Simulation summary

According to r2SCAN+rVV10, SrLaAsSe (R3m) has a shear modulus of 35.6 GPa, a Young's modulus of 87.9 GPa, a Poisson ratio of 0.24, a density of 5.23 g/cm³, a hydrostatic bulk modulus of 55.5 GPa and a universal anisotropy index of 0.55.
At the HSEsol+SOC level, AgPt (P4/mmm) (1:1 superlattice) shows a density of states within about 0.4 eV of the Fermi level of 0.469 states/eV per atom.
According to DFT-r2SCAN, Ta2MnAl3 (P63/mmc) has a largest spin moment within a sphere of 2.97 μB and a best other order less best altermagnet of -47 meV per magnetic atom.
According to DFT-PBEsol, Ta$_{2}$NbWC$_{2}$ (P3m1) has a bulk modulus of 277 GPa.
At the DFT-r2SCAN level, Ag2CO3 (P21/m) shows a rms displacement at 298 K (Ag, a) of 0.180 Å, a rms displacement at 298 K (Ag, b) of 0.127 Å, a rms displacement at 298 K (Ag, c) of 0.137 Å, a rms displacement at 298 K (C, a) of 0.120 Å, a rms displacement at 298 K (C, b) of 0.100 Å and a rms displacement at 298 K (C, c) of 0.115 Å.
According to r2SCAN+rVV10 with HSE06 band edges, Pnnm RuSb2(110) on P21/m ZrS3(001) has a valence offset (film less substrate) of 1.14 eV and a conduction offset (film less substrate) of -0.31 eV.
According to DFT-r2SCAN, Sc$_{2}$MgRh$_{5}$Si$_{2}$ (P4/mbm) has a nearest neighbours (Rh–Si) of 2.33 Å, a nearest neighbours (Sc–Si) of 2.70 Å and a nearest neighbours (Mg–Rh) of 2.72 Å.
At the DFT-r2SCAN level, RbAlTi2O6 (C2/c) shows a distance to the next valence band of 0.00 eV.